hexagonal HfB2 was studied in DFT-r2SCAN, where its solar absorptance of a flat surface equals 45 %, its −ε1/ε2 at 633 nm equals 0.00, its reflectivity R(λ = 633 nm) equals 53 % and its visible light transmittance of a film 10 nm thick equals 22 %.
BaGa2Al2 [I4/mmm, no. 139] was studied in DFT-r2SCAN, where its solar absorptance of a flat surface equals 41 %, its −ε1/ε2 at 250 nm equals 1.19, its reflectivity R(λ = 250 nm) equals 65 %, its visible light transmittance of a film 10 nm thick equals 13 % and its reflectance contrast between polarisations at 250 nm equals 6 points.
Within DFT-r2SCAN, Zr3AlC [Cmcm, no. 63] is found to have a solar absorptance of a flat surface of 50 %, a −ε1/ε2 at 532 nm of 0.00, a reflectivity R(λ = 532 nm) of 44 %, a visible light transmittance of a film 10 nm thick of 31 %, a reflectance contrast between polarisations at 532 nm of 12 points and a second-highest principal plasma energy divided by the highest of 0.56.
Within r2SCAN+rVV10, TlHf2Se6 [Immm, no. 71] is found to have a solar absorptance of a flat surface of 57 %, a −ε1/ε2 at 633 nm of 0.00, a reflectivity R(λ = 633 nm) of 42 %, a visible light transmittance of a film 200 nm thick of 2 % and a reflectance contrast between polarisations at 633 nm of 32 points.
Within DFT-r2SCAN, ordered Na3Hg0.5Cd0.5 [Fm-3m, no. 225] is found to have a solar absorptance of a flat surface of 18 %, a −ε1/ε2 at 555 nm of 2.89, a reflectivity R(λ = 555 nm) of 82 %, a visible light transmittance of a film 10 nm thick of 58 %, a reflectance contrast between polarisations at 555 nm of 0 points and a second-highest principal plasma energy divided by the highest of 1.
TiNiSb [F-43m] was studied in DFT-r2SCAN, where its solar absorptance of a flat surface equals 57 % and its visible light transmittance of a film 10 nm thick equals 23 %.
Y4HgTe3 [Cmmm] was studied in r2SCAN+rVV10, where its solar absorptance of a flat surface equals 57 % and its −ε1/ε2 at 800 nm equals 0.00.
Y2SnC [P63/mmc, no. 194] was studied in r2SCAN+rVV10, where its solar absorptance of a flat surface equals 49 %, its −ε1/ε2 at 633 nm equals 0.17, its reflectivity R(λ = 633 nm) equals 54 %, its visible light transmittance of a film 10 nm thick equals 39 % and its reflectance contrast between polarisations at 633 nm equals 28 points.
CdTi2Si2N5 [R-3m, no. 166] was studied in r2SCAN+rVV10, where its solar absorptance of a flat surface equals 53 %, its −ε1/ε2 at 633 nm equals 0.42 and its reflectivity R(λ = 633 nm) equals 51 %.
Within DFT-r2SCAN, MgZnGa [Pnma, no. 62] is found to have a solar absorptance of a flat surface of 29 %, a −ε1/ε2 at 250 nm of 2.53, a reflectivity R(λ = 250 nm) of 79 %, a visible light transmittance of a film 10 nm thick of 11 % and a reflectance contrast between polarisations at 250 nm of 5 points.
Sr2CdAl3 [R-3m, no. 166] was studied in DFT-r2SCAN, where its solar absorptance of a flat surface equals 33 %, its −ε1/ε2 at 555 nm equals 0.38, its reflectivity R(λ = 555 nm) equals 56 %, its visible light transmittance of a film 10 nm thick equals 31 %, its reflectance contrast between polarisations at 555 nm equals 2 points and its second-highest principal plasma energy divided by the highest equals 1.
Within DFT-r2SCAN, orthorhombic BaNi2P4 is found to have a solar absorptance of a flat surface of 55 %, a −ε1/ε2 at 633 nm of 0.00, a reflectivity R(λ = 633 nm) of 42 %, a visible light transmittance of a film 10 nm thick of 36 % and a reflectance contrast between polarisations at 633 nm of 15 points.